Simulation summary

When CeBiOS2 (space group P4/nmm) is calculated with r2SCAN+rVV10, the size of the spin moment per cerium atom with spin-orbit interaction included is 0.71 μB and the net spin magnetisation including spin-orbit coupling is 0.75 μB per formula unit.
We ran GW (G0W0 from r2SCAN) on tetragonal Zn2OS (space group I-42d) and found that its calculated lowest direct bandgap is 2.85 eV, its spectral weight of the quasiparticle peak at the VBM is 0.77, its quasi-particle pole strength at the conduction band bottom is 0.82, its calculated Eg (with SOC) is 2.85 eV and its calculated min. direct gap (incl. SOC) is 2.85 eV. When ZnO0.5S0.5 (alloy) is measured, the band gap is 2.6 eV (films by pulsed laser deposition and ALD).
We ran r2SCAN+rVV10 on IrSF (space group R3m) (at 600 K) and found that its κL,a is 20 W/m-K, its b-axis lattice thermal conductivity is 20 W/m-K and its lattice thermal conductivity κl in the c direction is 1.2 W/m-K.
When orthorhombic MgSr3Br8 (space group C222) is calculated with r2SCAN+rVV10, the mean atoms-in-molecules (AIM) basin volume for Sr is 19.5 Å3, the mean atoms-in-molecules (AIM) basin volume for Mg is 6.1 Å3 and the mean atoms-in-molecules (AIM) basin volume for Br is 44.2 Å3.
We ran r²SCAN on monoclinic Al6Mg5O14 (space group C2/m) and found that its volume is 9.4 A^3/atom.
When orthorhombic ZnHg2MgTe4 (space group Pmm2) is calculated with PBEsol, the harmonic mean of the directional hole effective masses is 0.083 m_e.
We ran r²SCAN on tetragonal ZnRhNb2 (space group P4/mmm) and found that its imaginary dielectric function ε2 (interband only) at 3 eV is 14 and its imaginary dielectric function ε2 (interband only) at 5 eV is 9.1.
When a neutral Br vacancy in monoclinic ZrCs2Cl4Br2 (space group C2/m) (36-atom cell, chemical potentials of the pure elements) is calculated with PBEsol, the formation energy is 3.21 eV.
When TlI3 (space group Pnma) is calculated with r2SCAN+rVV10 shifted to the HSE06 gap, the na(589 nm) is 3.88, the refractive index for 589 nm light polarised parallel to the b-axis is 2.27 and the refractive index along the c axis at 589 nm is 3.27.
We ran r²SCAN on monoclinic WCaN3 (space group C2/m) and found that its crystallographic density Dx is 6.10 g/cm3, its energy relative to competing phases is 103 meV atom⁻¹ and its cohesive energy is 5.68 eV atom⁻¹.
We ran r2SCAN+U on tetragonal MnCsF4 (space group P4/n) and found that its conduction-band effective mass parallel to the ab plane is 4.0 m_e and its conduction-band effective mass along c is 3.6 m_e.
When monoclinic InTlRb2O4 (space group P2/m) ((010) biaxial strain, ε∥ = +2%, ε⊥ = 0) is calculated with r2SCAN+D3(BJ)-ATM, the lowest zone-center optical phonon frequency (negative if imaginary) is 66.94 cm⁻¹, the orientationally averaged electronic relative permittivity εr,∞ is 4.235 and the n∞ (orientational average) is 2.058.
We ran r2SCAN with spin–orbit coupling on electrons in the conduction band of rhombohedral BiSbTe3 (space group R3m) (remark: The undoped crystal's own electrons and holes change the coefficient by 10 μV/K or more up to 10¹⁹ per cm³ at 300 K, up to 10¹⁹ at 600 K and up to 10²⁰ at 900 K, and the second set's often at heavier doping and lower temperature too. Those values, of which some even have their sign reversed, hang on the gap, and on giving electrons and holes the same relaxation time. r2SCAN usually makes a gap too narrow. HSE06 gives these bands a gap of 0.06 eV) and found that its 900 K Seebeck coefficient when doped to 1e+20 carriers per cubic centimeter is -97 μV/K and its 900 K Seebeck coefficient when doped to 1e+21 carriers per cubic centimeter is -89 μV/K.
When La2PdCu3Zn4 (space group P-4m2) is calculated with r²SCAN, the density of electronic states at εF is 0.63 per eV per atom.
When triclinic Pb2HIO6 (space group P1) is calculated with HSE06, the calculated bandgap is 4.08 eV.
When the (001) face of CaB2O4-I is calculated with r2SCAN+rVV10, the surface energy is 0.58 J/m2.
We ran r2SCAN, against HSE06's band edges on a Zn interstitial in orthorhombic Ag3AsS4 (space group Pmn2_1) and found that its donor level below the CBM is 0.75 eV and its depth of the deepest CTL from the closest band edge is 0.75 eV.
We ran r2SCAN with HSE06 band edges on a C-for-O substitution in orthorhombic Mg3B2O6 (space group Pnnm) (Wyckoff position 4g (0.25, 0.68, 0), chemical potential limit giving the lowest defect formation energy) (remark: further charges may be stable) and found that its formation energy E_f of the defect with charge -2 for a Fermi level at the top of the valence band is 13.38 eV.
We ran r2SCAN+rVV10 on monoclinic Al2CaBa2Sb4 (space group C2/m) and found that its valence-band separation Ev1 − Ev2 is 0.32 eV.
We ran r2SCAN+rVV10 on Pm-3m ScRh3(110) on R3c BiFeO3(11-20) (remark: this method failed a lab check: work of separation) and found that its work of interfacial separation is 3.26 J/m2.
When tetragonal InPt2Cr (space group P4/mmm) ((001) biaxial strain, ε∥ = +2.4%, ε⊥ = 0) is calculated with LDA, the net spin moment is 0.00 Bohr magnetons per atom.
We ran r²SCAN on Zr2Cr3Ru (space group Cmcm) and found that its plasma frequency ωp is 2.33 eV, its rms band velocity at the Fermi level is 2.28 ×10⁵ m/s, its figure of merit ρ0λ is 21.9 ×10⁻¹⁶ Ω m², its ħω_p,min is 2.17 eV, its maximum plasma frequency is 2.52 eV and its ρ × λ (best axis) is 18.5 ×10⁻¹⁶ Ω m².
We ran r2SCAN+rVV10 on Ba6P3O (space group Cmc21) and found that its mean vibrational wavenumber of the Ba sublattice is 78 cm⁻¹, its mean vibrational wavenumber of the P sublattice is 172 cm⁻¹ and its mean vibrational wavenumber of the O sublattice is 265 cm⁻¹.
When orthorhombic La6N3S4Br (space group Pnma) is calculated with r²SCAN, the electron effective mass me* along the a direction is 1.4 m_e, the conduction-band effective mass along b is 1.4 m_e and the conduction-band effective mass along c is 5.7 m_e.
When monoclinic SnInTi4 (space group C2/m) is calculated with r²SCAN, the elastic stiffness constant C46 is -0.5 GPa.
When amorphous Se0.67Ge0.33 is calculated with r2SCAN with HSE06's shift (remark: a learned potential made the glass), the refractive index at 1550 nm is 2.484.
We ran r²SCAN on tetragonal Al2Co5GeB2 (space group P4/mbm) and found that its Co 3d partial density of states at the Fermi level per eV per Co atom is 0.44, its Al 3p partial density of states at the Fermi level per eV per Al atom is 0.11, its Ge 4s partial density of states at the Fermi level per eV per Ge atom is 0.020, its Ge 4p partial density of states at the Fermi level per eV per Ge atom is 0.15 and its B 2p partial density of states at the Fermi level per eV per B atom is 0.11.
We ran r²SCAN on triclinic Pd2Rh2Ni5 (space group P-1) and found that its plasma frequency ωp is 4.91 eV, its rms band velocity at the Fermi level is 3.37 ×10⁵ m/s, its figure of merit ρ0λ is 8.87 ×10⁻¹⁶ Ω m², its ħω_p,min is 4.68 eV, its maximum plasma frequency is 5.15 eV and its ρ × λ (best axis) is 8.35 ×10⁻¹⁶ Ω m².
We ran r²SCAN on PdCuAu4 (space group C2/m) and found that its density of states at the Fermi level with spin-orbit coupling is 0.28 per eV per atom.
When tetragonal NiCaGeSi2 (space group I4mm) is calculated with PBEsol, the K0 is 100 GPa.
We ran HSE06 on the (10-11) face of trigonal SbI3 (I termination above I and Sb, from the bulk band edges) and found that its surface electron affinity (EA) is 3.76 eV.
We ran r2SCAN+rVV10 on triclinic PdTeICl (space group P-1) and found that its NN Te–Cl separation is 2.50 angstrom, its NN Pd–Te separation is 2.59 angstrom and its NN Pd–I separation is 2.72 angstrom.